First-principles data

DFT (PBEsol) predicts that Hf5Cd [P4/mmm] has a frequency of the lowest Γ-point optical mode (negative values denote imaginary frequencies) of 51.90 1/cm.
DFT (r2SCAN) gives CuInGa [F-43m] a formation energy per atom of -0.1 eV per atom.
r2SCAN+rVV10 gives fcc Co(110)/YNiSb(110) a closest atomic contact across the interface of 2.44 Å and a dipole potential step across the interface of 0.98 eV.
r2SCAN shifted to the HSE06 gap + SOC gives PoCl [C2/m] a n (E ∥ b, λ = 589 nm) of 3.72, a refractive index along the c axis at 589 nm of 3.25 and a n(589 nm) for E ⊥ bc of 4.45.
hybrid DFT (HSE06) predicts that CsCuCmS3 [Cmcm] has a calculated electronic band gap of 0.0 eV.
MACE-MPA-0 (machine-learned potential) gives Zr3PdZn2 [P4/mmm] a volume of 19 Å³ per atom.
DFT (r2SCAN) predicts that Sc5Mg4Ga [P4/mmm] has a ρλ along the worst axis of 25.6 ×10⁻¹⁶ Ω m² and a current spin polarization of 2 %.
DFT (r2SCAN) predicts that Cu4AgBi [F-43m] has an interband ε2 at 0.5 eV of 87, an interband ε2 at 0.75 eV of 65, an interband ε2 at 1 eV of 93, an interband ε2 at 1.25 eV of 59, an interband ε2 at 1.5 eV of 23 and an interband ε2 at 2 eV of 18.